intermetallic MgCoPtIn (P4/mmm, no. 123), (2+2) SL by TM -> average DOS within approximately ±0.4 eV of the Fermi level 0.631 states/eV per atom
AgGe₂S₆Y (C2/c, no. 15) by HSE -> calculated E_g^dir 2.60 eV, calculated band gap with SOC 2.50 eV
Bi₄GeS₇ (Cm, no. 8) by r2SCAN+SOC -> valence-band spin splitting 40 meV, conduction-electron spin splitting 130 meV, spin-splitting coefficient α for conduction electrons 0.84 eV Å
tetragonal Ge₃Nb₅, spin polarization neglected by r²SCAN -> mean atomic volume 16.7 Å³ per atom
Chevrel-phase CuMo₃S₄ (P1̄, no. 2) by r²SCAN (remark: metallic, and in good metals electrons carry most of the heat) -> Pugh's ratio B/G 2.26, longitudinal sound velocity v_L 5.00 km/s, v_t 2.64 km/s, average elastic wave velocity v_m 2.95 km/s, Debye temperature 341 K, theoretical minimum κ_L 0.86 W/(m·K)
intermetallic NbV₃W (C2/m, no. 12) by r²SCAN -> intraband plasma frequency 4.87 eV, Fermi velocity v_F (rms) 3.30 ×10⁵ m/s, ρ·λ 7.69 ×10⁻¹⁶ Ω m², lowest plasma frequency ω_p 4.41 eV, largest intraband plasma frequency 5.16 eV, resistivity scaling figure of merit ρλ for the best axis 7.00 ×10⁻¹⁶ Ω m²
SSb₃Sc₅ (P6₃/mcm, no. 193) by r²SCAN -> mean atomic volume 21.4 Å³ per atom
CaAg₂SnBr₆ (calcium silver tin bromide) (R3̄, no. 148) by r2SCAN+rVV10 -> principal EFG component V_zz at the Ag site 0.92 ×10²¹ V/m², η_Q(Ag) 0.00, principal EFG component V_zz at the Ca site -0.09 ×10²¹ V/m², η_Q(Ca) 0.00, absolute value of the nuclear quadrupole coupling constant of calcium 0.089 MHz, highest zero-field quadrupole resonance frequency of the Ca nuclei 0.019 MHz
intermetallic La₂Zn₂Ga (C2/m, no. 12) by r²SCAN -> electron occupation of the 5d subshell per lanthanum atom 2.4, centre of gravity of the occupied La 5d states with respect to the Fermi energy -1.68 eV, electron occupation of the 4f subshell per lanthanum atom 0.1, centre of gravity of the occupied La 4f states with respect to the Fermi energy -1.13 eV, electron occupation of the 3d subshell per zinc atom 9.9, centre of gravity of the occupied Zn 3d states with respect to the Fermi energy -7.25 eV
AgIn3As2Se2 (P-4m2) by the study of doping limits (r2SCAN+rVV10, against HSE06's band edges) -> n-type dopability limit below the conduction-band minimum (CBM) -0.46 eV, p-type doping limit above the VBM 0.37 eV
SrCaHf₂O₆ (strontium calcium hafnium oxide) (Imm2, no. 44), free carriers (electrons) by r2SCAN+SOC -> maximum power factor divided by relaxation time at 600 K with a Seebeck coefficient magnitude of at least 100 μV/K 13 ×10¹⁰ W/(m K² s)
TlCo₃O₆ (thallium cobalt oxide) (C2/m, no. 12) by r2SCAN+U -> valence-band separation E_v1 − E_v2 0.15 eV
CoEuOSe (P6₃mc, no. 186) by r²SCAN -> shortest Co–O distance 1.87 Å, shortest Eu–O distance 2.37 Å, shortest Co–Se distance 2.44 Å
Hf3Rh4Zn (R-3m) by r²SCAN -> resistivity–mean free path product along the worst axis 10.7 ×10⁻¹⁶ Ω m²
AsCrS₃ (Pnma, no. 62) by r2SCAN+rVV10 -> mean local plus induced spin moment per Cr atom 3 μ_B
HgZnGe2Bi4 (I-4) by r²SCAN -> lowest zone-center optical phonon frequency (negative if imaginary) 12.87 1/cm
Fe₄Ti₂O₉ (iron titanium oxide) (P1̄, no. 2) by r2SCAN+U -> elastic stiffness C45 -0.5 GPa, elastic stiffness C46 -5.2 GPa, elastic stiffness C56 -3.9 GPa
Y₄Si₃ (yttrium silicide) (I4̄3d, no. 220) by r²SCAN -> color coordinate L* 74, CIE a* 0.00, colour coordinate b* 9, chroma (C*_ab) 9
C₂₉H₂₉NO₈S₂ (P1, no. 1) by r2SCAN+rVV10 -> principal EFG component V_zz at the N site -11.6 ×10²¹ V/m², η_Q(N) 0.07, absolute value of the nuclear quadrupole coupling constant of nitrogen 5.72 MHz, highest zero-field quadrupole resonance frequency of the N nuclei 4.39 MHz
Zn (C2/m) by r²SCAN -> bulk modulus 79 GPa [experimental value: Zn (P63/mmc): bulk modulus 72 GPa (293 K)]
Ba₃Y₄O₉ (barium yttrium oxide) (R32, no. 155) by r²SCAN -> bulk modulus 110 GPa
intermetallic Pd₂Be (I4/mmm, no. 139) by r²SCAN -> avg. Bader vol. (Pd) 17.4 Å^3, avg. Bader vol. (Be) 2.3 Å^3
AuCl₂Cs₄H (P2/m, no. 10), +1.5% [010] uniaxial strain by HSE -> lowest zone-center optical phonon frequency (negative if imaginary) 24.42 1/cm
CPTiV (P6₃mc, no. 186) by r²SCAN -> unscreened plasma energy of the conduction electrons 2.38 eV, minimum unscreened plasma energy over polarizations 2.30 eV, lowest plasmon energy 21.74 eV, opaque-surface solar absorptance α_sol 45 %, visible light transmission (VLT) through a 10 nm film 24 %, width of the hyperbolic region 0.00 eV